Simulation summary

[DFT-r2SCAN] LaRuGe3 (101) (#107), terminated by La over Ge and, on the other side, terminated by Ge over Ge and Ru: avg. surface energy γ_s = 1.29 J/m2, mean tensile surface stress τ (in-plane average) = 1.4 N/m
[DFT-r2SCAN] Hf9Mo4Fe (#194): average Bader charge of Hf = 0.83 e, average Bader charge of Mo = -1.28 e, average Bader charge of Fe = -2.32 e
[DFT-r2SCAN] AlTiN2 (#123): plasma energy ħω_p along a = 6.2 eV, plasma frequency ω_p along c = 5.5 eV
[DFT-r2SCAN] Ta2RuPt (#12): unscreened free-electron (Drude) plasma energy = 4.57 eV, unscreened plasma energy (minimum over polarisation directions) = 3.45 eV, ħω of the lowest plasmon = 15.03 eV, solar absorptance of an opaque sample = 39 %, T_vis of a 10 nm film = 18 %, hyperbolic window width = 0.00 eV
[DFT-r2SCAN] Pb3In4O12 (#146): K_0 = 159 GPa
[r2SCAN+rVV10] GeP (#160): σ_abs/V for a small spherical nanoparticle in water at λ = 400–700 nm = 2.0 μm²/μm³, σ_abs/V for a small spherical nanoparticle in water at λ = 700–1350 nm = 0.05 μm²/μm³
[r2SCAN+SOC] AgInGeTe4 (#82), free holes (remark: The undoped crystal's own electrons and holes change the coefficient by 10 μV/K or more up to 10¹⁸ per cm³ at 900 K, and the second set's often at heavier doping and lower temperature too. Those values hang on the gap, and on giving electrons and holes the same relaxation time. r2SCAN usually makes a gap too narrow. HSE06 gives these bands a gap of 1.10 eV): S (900 K, doping 1e+18 cm⁻³) = 306 μV/K, S (900 K, doping 1e+19 cm⁻³) = 422 μV/K, S (900 K, doping 1e+20 cm⁻³) = 245 μV/K, S (900 K, doping 1e+21 cm⁻³) = 103 μV/K
[r2SCAN+rVV10] MgNi2O3 (#71): ΔH_f = -1.82 eV/atom
[r2SCAN+rVV10] Na3YBr6 (10-1) (#14), terminated by Br over Br: E − E_VBM of occupied surface states = 0.27 eV, direction-averaged surface stress (tensile positive) = 0.0 N/m
[DFT-r2SCAN] Sr2InGa (P4/mmm): spectral reflectance R(λ) at 450 nm = 63 %, spectral reflectance R(λ) at 550 nm = 51 %, spectral reflectance R(λ) at 633 nm = 62 %, spectral reflectance R(λ) at 650 nm = 63 %
[r2SCAN+U] Sr2Mn3O8 (C2/m), at 600 K: κ_L,a = 4.7 W/m-K, b-axis lattice thermal conductivity = 5.3 W/m-K, phonon thermal conductivity parallel to c = 6.7 W/m-K
[r2SCAN shifted to the HSE06 gap] Li6GeO4Br2 (#216): photon energy at which the direct absorption coefficient reaches 10 μm⁻¹ = 6.66 eV, absorption coefficient at 589 nm from direct transitions = 0.00 per μm, photovoltaic efficiency limit of a 0.5 μm film from direct optical transitions = 0.0 %
[DFT-r2SCAN] Ca3Mg7Cu4 (#12): calculated E_g = 0.00 eV
[r2SCAN+U] Cs3KPu2Br9 (P-1): DOS at the Fermi level = 0.47 per eV per atom
[HSE06+SOC] KNaS (#62), conduction electrons: S (300 K, doping 1e+18 cm⁻³) = -340 μV/K, S (300 K, doping 1e+19 cm⁻³) = -157 μV/K, S (300 K, doping 1e+20 cm⁻³) = -44 μV/K
[DFT-r2SCAN] Cd3Sn2Se2Te3 (#12): wavenumber of the lowest-lying optical phonon at the Brillouin zone centre (negative if imaginary) = -34.45 1/cm
[DFT-r2SCAN] BaPd8As4 (I4/m): perceptual lightness L* = 78, CIELAB a* = -1, color parameter b* = 14, chroma C* = 14
[r2SCAN+rVV10 shifted to the HSE06 gap] CsRbSiTeSeS (C2/m): static index of refraction (electronic only) = 2.04, high-frequency dielectric constant ε_∞ = 4.14, index of refraction n for 589 nm light = 2.13, long-wavelength Δn = 0.212, birefringence at 589 nm = 0.278, Abbe number = 15
[r2SCAN shifted to the HSE06 gap] Ra2PtH4 (I4/mmm): static index of refraction (electronic only) = 2.44, high-frequency dielectric constant ε_∞ = 5.94, index of refraction n for 589 nm light = 2.83, long-wavelength Δn = 0.207, birefringence at 589 nm = 0.528, photon energy at which the direct absorption coefficient reaches 1 μm⁻¹ = 2.58 eV
[PET-OMat-S (machine-learned potential)] Hf4GaC2Te (P-6m2): atomic volume = 17.1 A^3/atom
[DFT-r2SCAN] CaAu2Si (Cmcm): Au–Si nearest-neighbor distance = 2.38 Å, Ca–Au nearest-neighbor distance = 3.21 Å
[DFT-HSE06] ZrHfAlC (#164): calculated E_g = 0.00 eV
[r2SCAN+U+rVV10] CsNaVCl6 (#5): E_above_hull = 76 meV per atom, theoretical density = 2.42 g/cm³
[DFT-r2SCAN] InZrTaN4 (P4122): frequency of the softest optical mode at the Brillouin-zone center = -50 1/cm, ω_max(Γ) without LO-TO splitting = 763 1/cm